DFT results

1. trigonal Pt2Al3 [P-3m1]: MACE-MPA-0 (machine-learned potential) unit cell volume (Z = 1) 80.80 Å³
2. tetragonal TiWGeSi3 [P4mm]: hybrid DFT (HSE06) unit-cell volume 84.19 Å³, number of formula units Z 1
3. triclinic B13As3 [P1]: r2SCAN+rVV10 cell volume (16 atoms) 157.8 Å³
4. double perovskite Ca2GaTaO6: DFT (r2SCAN) cell volume 229.4 Å³, number of atoms in the cell 20
5. PtTe [P63/mmc]: DFT-PBEsol unit-cell volume 85.60 Å³, number of atoms in the cell 4, volume per atom 21.40 Å³
6. hexagonal ZrAgCu [P-6m2]: DFT (r2SCAN) cell volume V (3 atoms) 50.69 Å³, volume per atom 16.90 Å³
7. tetragonal ZrTiO4 [P-4m2]: DFT-PBEsol cell volume V 62.42 Å³, number of atoms in the cell 6, volume per atom 10.40 Å³
8. triclinic Sr3Fe3N5 [P-1]: DFT (r2SCAN) cell volume V (Z = 2) 325.4 Å³, volume per atom 14.79 Å³
9. triclinic C12H16AuS8 [P1]: r2SCAN+rVV10 unit cell volume (37 atoms) 435.9 Å³
10. wolframite-type FeVO4 [P2/c]: DFT-PBE unit-cell volume 121.4 Å³, number of atoms in the cell 12
11. Ag32HfZr7Se32 [I-42m]: HSEsol unit cell volume 3639 Å³, number of formula units Z 2, volume per atom 25.27 Å³
12. triclinic KHS [P1]: DFT-PBEsol volume of the unit cell 123.5 Å³, number of atoms in the cell 6
13. tetragonal Pt4Pd5 [I4/mmm]: DFT-PBEsol unit cell volume (18 atoms) 267.8 Å³
14. orthorhombic Ti3C [Immm]: hybrid DFT (HSE06) volume of the conventional unit cell 115.0 Å³, number of formula units Z 2
15. Mo2SeTe3 [P3m1]: rev-vdW-DF2 cell volume (6 atoms) 150.0 Å³
16. cubic CuZnAs [F-43m]: DFT-PBEsol unit-cell volume (12 atoms) 188.5 Å³, volume per atom 15.71 Å³
17. tetragonal YRuSb2 [P4/nmm]: DFT (r2SCAN) unit-cell volume 184.5 Å³, number of formula units Z 2
18. cubic (SF3)(BF4) [I23]: r2SCAN+rVV10 volume of the conventional unit cell 1790 Å³, number of atoms in the cell 72
19. monoclinic Ba8MgAu2 [C2/m]: DFT (r2SCAN) cell volume 1031 Å³, number of formula units Z 2
20. tetragonal Ta2CN [P4/nmm]: DFT-PBE volume of the unit cell (8 atoms) 88.27 Å³
21. monoclinic YLuSi2O7 [C2]: MACE-MPA-0 (machine-learned potential) unit-cell volume (Z = 2) 287.4 Å³
22. monoclinic PdAuF5 [C2/c]: DFT (r2SCAN) unit cell volume 439.3 Å³, number of formula units Z 4
23. monoclinic K2MgUTe4 [P2/m]: r2SCAN+rVV10 cell volume V (8 atoms) 273.8 Å³, volume per atom 34.23 Å³
24. orthorhombic Cs2Li4BiSb [Pmm2]: r2SCAN+rVV10 unit-cell volume 256.9 Å³, number of formula units Z 1